Simulation summary

Q: What does r²SCAN give for NdIr2B2 (Fddd)?
A: The N(EF) with SOC is 0.40 per eV per atom.

Task: estimate the r²SCAN result for Zn16AuHf2 (R3m).
Answer: N(EF) with SOC 0.21 per eV per atom

Q: What does r²SCAN give for SnIn5SrBa4 (P-6m2)?
A: The N(EF) with SOC is 0.32 per eV per atom.

Task: estimate the r²SCAN result for Ga2ZnIr2 (P4/mbm).
Answer: N(EF) with SOC 0.28 per eV per atom

Q: What does r²SCAN give for Pd8VTa2 (C2/m)?
A: The N(EF) with SOC is 0.62 per eV per atom.

Task: estimate the r²SCAN result for MnNp3N6 (Cmc21).
Answer: N(EF) with SOC 0.38 per eV per atom

Q: What does r2SCAN+rVV10 give for AuIrBa4 (C2/c)?
A: The N(EF) with SOC is 0.54 per eV per atom.

Task: estimate the r²SCAN result for Zn10Cu6Ir (P-31m).
Answer: N(EF) with SOC 0.31 per eV per atom and SOC-corrected cohesive energy 2.67 eV per atom

Task: estimate the r2SCAN+U result for BiMnRuO6 (P42nm).
Answer: N(EF) with SOC 0.06 per eV per atom

Task: estimate the r2SCAN+rVV10 result for Bi2Sr6NSe (P21/c).
Answer: N(EF) with SOC 0.49 per eV per atom

Task: estimate the r²SCAN result for Pt2Pd2NiFe4 (C2/m).
Answer: N(EF) with SOC 0.62 per eV per atom

Q: What does r²SCAN give for OsYB2 (Pnma)?
A: The N(EF) with SOC is 0.30 per eV per atom and the SOC-corrected cohesive energy is 6.68 eV per atom.

Task: estimate the r²SCAN result for PtRuTa2 (P4/mmm).
Answer: N(EF) with SOC 0.72 per eV per atom and SOC-corrected cohesive energy 7.08 eV per atom

Task: estimate the r2SCAN+rVV10 result for ZrTaTe4 (P-3m1).
Answer: N(EF) with SOC 0.58 per eV per atom

Q: What does r²SCAN give for Pb2AgRb3F9 (P-3m1)?
A: The N(EF) with SOC is 0.17 per eV per atom.

Q: What does r²SCAN give for Nb2Ta (Cmmm)?
A: The N(EF) with SOC is 1.36 per eV per atom and the SOC-corrected cohesive energy is 6.74 eV per atom.

Task: estimate the r²SCAN result for BiAgPd6 (P4/mmm).
Answer: N(EF) with SOC 0.71 per eV per atom

Task: estimate the r²SCAN result for Zn16IrY2 (R3m).
Answer: N(EF) with SOC 0.39 per eV per atom and SOC-corrected cohesive energy 2.31 eV per atom

Q: What does r²SCAN give for Hf4CuS8 (F-43m)?
A: The N(EF) with SOC is 0.25 per eV per atom and the SOC-corrected cohesive energy is 5.60 eV per atom.

Q: What does r²SCAN give for Sr2AuIn8 (P4/mmm)?
A: The N(EF) with SOC is 0.48 per eV per atom.

Task: estimate the r²SCAN result for IrRh2Fe (I4/mmm).
Answer: N(EF) with SOC 0.57 per eV per atom and SOC-corrected cohesive energy 5.49 eV per atom

Q: What does r2SCAN+rVV10 give for ZrTe3 (P21/m)?
A: The N(EF) with SOC is 0.27 per eV per atom.

Task: estimate the r²SCAN result for Al3Pt4Y2Si (P-4m2).
Answer: N(EF) with SOC 0.33 per eV per atom and SOC-corrected cohesive energy 5.60 eV per atom

Q: What does r²SCAN give for Ta2Se3 (P21/m)?
A: The N(EF) with SOC is 0.36 per eV per atom.